First-principles data

Hf₂Zn [#139] by DFT (r2SCAN) -> Hf-projected ⟨ω_ph⟩ 113 cm^-1, Zn-projected ⟨ω_ph⟩ 139 cm^-1
Nb₄W₃Mo₄ [#12] by DFT (r2SCAN) -> shear modulus μ 99.4 GPa, modulus of elasticity 263 GPa, ν 0.32, theoretical density 12 g cm⁻³, bulk modulus of elasticity 249 GPa, universal elastic anisotropy (A_U) 0.36
hexagonal lanthanum(III) oxide, H interstitial adjacent to a Zr substitutional on La by DFT (r2SCAN) -> metastable double donor level (2+/+) above E_v 3.67 eV, metastable donor level (+/0) above E_v 1.50 eV, metastable acceptor level (0/−) above E_v 4.09 eV, metastable double acceptor level (−/2−) above E_v 4.07 eV
AgMn₂InTe₄ [#121], temperature: 300 K by r²SCAN+rVV10 -> frequency at 50% cumulative lattice thermal conductivity for 100 nm grains 29 cm^-1, frequency at 90% cumulative lattice thermal conductivity for 100 nm grains 82 cm^-1
Pm-3m HoRh(110) on Fm-3m RbCl(110), fit 3 by r²SCAN+rVV10 (remark: this method failed a lab check: work of separation) -> work per unit area to separate the interface into two free surfaces 0.585 J m-2
ZnMn₂S₃ [#36] by DFT (r2SCAN) -> bulk modulus B 66 GPa
NaLiNpSe₃ [#11] by r²SCAN+rVV10 -> abs(m_spin) on Np (SOC) 2.83 μB
Ti₂CrZn(110) slab [#123], 6.5 Å thick film by DFT (r2SCAN) -> work function φ 4.37 eV
Y2NiSn6 [Cmmm] by DFT (r2SCAN) -> 11 component of the elastic stiffness tensor in Voigt notation 139 GPa, 12 component of the elastic stiffness tensor in Voigt notation 35.8 GPa, 13 component of the elastic stiffness tensor in Voigt notation 57.1 GPa, 22 component of the elastic stiffness tensor in Voigt notation 109 GPa, 23 component of the elastic stiffness tensor in Voigt notation 36.3 GPa, 33 component of the elastic stiffness tensor in Voigt notation 123 GPa
L12 Ni₃Sn by DFT (r2SCAN) -> plasma frequency ω_p 1.7 eV, rms electron speed at E_F 0.14 ×10⁶ m/s, Allen–Dynes logarithmically averaged phonon energy 14 meV, coupling-weighted RMS phonon energy 18 meV, product λ⟨ω²⟩ of electron-phonon coupling strength and mean-square phonon energy 32 meV², median phonon energy weighted by α²F(ω)/ω 17 meV
InNbO₄(010) on a BaI₂(101) substrate by r²SCAN+rVV10 -> work per unit area to separate the interface into two free surfaces 0.68 J m-2, shortest nearest-neighbour distance across the interface 2.61 Å
BeInPO₄ [#33] by DFT (r2SCAN) -> distance between the nearest phosphorus and oxygen atoms 1.53 Å, distance between the nearest beryllium and oxygen atoms 1.61 Å, distance between the nearest indium and oxygen atoms 2.46 Å
CaCu₂In [#51] by DFT (r2SCAN) -> bare conduction-electron plasma energy E_p 5.41 eV, lowest principal unscreened plasma frequency 4.82 eV, lowest plasmon energy 11.07 eV, localized surface plasmon resonance quality factor −ε_1/ε_2 at 633 nm 0.73, solar absorptance of an opaque sample 29 %, T_lum (film thickness 10 nm) 35 %
Ti₂PtZn [#139] by DFT (r2SCAN) -> magnetic moment 0.00 μB/atom
MgCr(CO₃)₂ [#140] by r²SCAN+U+rVV10 -> maximum local moment m_max 2.87 μB, saturation magnetisation μ_0M_s 0.00 T, ferromagnetic stabilization energy relative to the lowest competing magnetic order -237 meV per magnetic atom
RbPtSi [#64] by DFT (r2SCAN) -> principal component of the electric field gradient at the rubidium site -5.58 ×10²¹ V/m², quadrupole asymmetry parameter for rubidium 0.13, Rb quadrupolar coupling constant C_Q (absolute value) 18.0 MHz, highest NQR transition frequency for Rb 9.03 MHz, principal component of the electric field gradient at the silicon site -6.90 ×10²¹ V/m², quadrupole asymmetry parameter for silicon 0.97